DFT results

Task: estimate the r2SCAN+rVV10 shifted to the HSE06 gap result for Rb3NiO2 [P42/mnm, tetragonal].
Answer: refractive index at 589 nm (across c) 1.87 and refractive index at 589 nm (along c) 1.80

Task: estimate the PET-OMAD-S (machine-learned potential) result for ZnAlPS [R3m, rhombohedral].
Answer: formation energy -0.7 eV/atom

Task: estimate the DFT-r2SCAN result for Zr3Co2Rh [P4/mmm, tetragonal].
Answer: permittivity at 633 nm (ε1) 4.0 and permittivity at 633 nm (ε2) 17

Q: What does DFT-r2SCAN give for Au3P11 [Cm, monoclinic] (remark: signs depend on the cell's orientation)?
A: The electrons' part of the Pockels coefficient (r33) is 0.90 pm/V, the electrons' part of the Pockels coefficient (r42) is -1.24 pm/V, the electrons' part of the Pockels coefficient (r11) is 1.05 pm/V, the electrons' part of the Pockels coefficient (r23) is -1.28 pm/V, the electrons' part of the Pockels coefficient (r13) is 0.04 pm/V and the electrons' part of the Pockels coefficient (r62) is 0.02 pm/V.

Q: What does dielectric-dependent PBE0 give for amorphous Si0.7La0.3O1.13N0.48 on 4H-SiC (remark: a learned potential made the glass)?
A: The computed insulator gap is 5.76 eV.

Q: What does r2SCAN+rVV10 with HSE06 band edges give for Ge(111) [Fd-3m]/V2O5(001) [P21/m]?
A: The valence offset (film less substrate) is 2.57 eV and the conduction offset (film less substrate) is 0.40 eV.

Q: What does r2SCAN+rVV10 with HSE06 band edges give for Se on S's site in As2SeS2 [P21/c] (site 4e at 0.06 0.7 0.6, in the growth that favours it most)?
A: The formation energy with Fermi level at valence band top (charge 0) is -0.02 eV.

Q: What does DFT-PBEsol give for Mg2GeO4 (magnesium orthogermanate) [Imma, orthorhombic]?
A: The formation energy is -2.4 eV/atom.

Task: estimate the r2SCAN+rVV10 with HSE06 band edges result for MgF2(101) [P42/mnm]/WSe2(0001) [P63/mmc].
Answer: valence offset (film less substrate) -5.31 eV and conduction offset (film less substrate) 2.91 eV

Task: estimate the r2SCAN+rVV10 result for a film of CaCd2P2(10-11) [P-3m1] on SrZrO3(100) [Pm-3m].
Answer: work of separation 1.23 J/m², shortest distance across 2.34 Å and interface dipole 1.28 eV

Q: What does DFT-HSE06 give for PbCdSn2Se4 [Pmmm, orthorhombic]?
A: The volume is 27 Å³/atom.

Task: estimate the a fit to the RPA's screening (on r2SCAN's bands) result for Ba2SrCa2(BO3)3Cl [C2221, orthorhombic].
Answer: inverse range of the screening 1.37 Å⁻¹

Q: What does DFT-r2SCAN give for Ba2Cd3In [Cm, monoclinic]?
A: The colour CIELAB (L*) is 78, the colour CIELAB (a*) is 5, the colour CIELAB (b*) is 6 and the colour CIELAB (C*) is 7.

Q: What does r2SCAN+U give for MgNiF6 [R-3, rhombohedral] (at 300 kelvin)?
A: The lattice thermal conductivity within one 100 nm grain (a) is 6.7 W/(m K), the lattice thermal conductivity within one 100 nm grain (b) is 6.7 W/(m K) and the lattice thermal conductivity within one 100 nm grain (c) is 8.8 W/(m K).

Task: estimate the r2SCAN shifted to the HSE06 gap result for Ca3VN3 [Cmcm, orthorhombic].
Answer: onset of direct absorption at 10 per μm 1.90 eV and efficiency of an ideal solar cell 0.5 μm thick by direct absorption 25.3 %

Task: estimate the r2SCAN+rVV10 result for a film of PbSe(110) [Fm-3m] on InAs(110) [F-43m], fit 3.
Answer: work of separation 0.535 J/m², shortest distance across 2.43 Å and interface dipole -0.516 eV